At the DFT (r2SCAN) level, Pd$_2$CuSn (space group I4/mmm) shows a unit cell volume (8 atoms) of 122.6 Å³.

According to r2SCAN+rVV10, SbPS4 (space group P-1) has a conventional cell volume of 288.2 Å³, a number of formula units Z of 2 and a volume per atom of 24.02 Å³.

According to HISS+SOC, PbGe$_3$O$_8$ (space group R$\bar{3}$) has a volume of the unit cell (hexagonal axes, 36 atoms) of 333.0 Å³ and a volume per atom of 9.249 Å³.

At the MACE-MPA-0 (machine-learned potential) level, Al$_2$AsP (space group R$\bar{3}$m) shows a unit cell volume (hexagonal axes) of 206.5 Å³ and a number of formula units Z of 3.

According to PET-OMat-S (machine-learned potential), Y$_2$GaAlP$_4$ (space group Cm) has a conventional cell volume of 413.1 Å³, a number of formula units Z of 2 and a volume per atom of 25.82 Å³.

According to PET-OMAD-S (machine-learned potential), Ba6As3P (space group Cm) has a unit cell volume of 720.5 Å³ and a number of formula units Z of 2.

At the DFT (PBEsol) level, Li$_2$TaO$_2$ (space group C2/m) shows a unit-cell volume (Z = 2) of 89.59 Å³.

According to PET-OMAD-S (machine-learned potential), SrCaAuP (space group F-43m) has a unit cell volume (16 atoms) of 378.1 Å³.

According to PBE+U, Rb$_2$CoZnF$_6$ (space group P4/mmm) has a volume of the unit cell (10 atoms) of 146.9 Å³ and a volume per atom of 14.69 Å³.

According to MS1, NbRu2Al (space group Fm-3m) has a cell volume V (Z = 4) of 232.3 Å³ and a volume per atom of 14.52 Å³.

According to DFT (LDA), CdGaAsS (space group R3m) has a conventional cell volume (hexagonal axes) of 277.7 Å³ and a number of formula units Z of 3.

At the PET-OMat-S (machine-learned potential) level, Li$_4$AuInPb$_2$ (space group R$\bar{3}$m) shows a unit cell volume (hexagonal axes, Z = 3) of 466.6 Å³.

According to DFT (PBEsol), Al3In3P2Bi3Sb (space group Pmm2) has a unit cell volume of 357.0 Å³ and a number of atoms in the cell of 12.

At the optPBE-vdW level, Ta$_2$Ir (space group I4/mmm) shows a cell volume of 103.1 Å³, a number of formula units Z of 2 and a volume per atom of 17.18 Å³.

According to DFT (PBEsol), NaI (space group Fm$\bar{3}$m) has a unit-cell volume of 261.2 Å³, a number of formula units Z of 4 and a volume per atom of 32.65 Å³.

According to DFT (LDA), Sb (space group Fm-3m) has a cell volume V (4 atoms) of 105.5 Å³.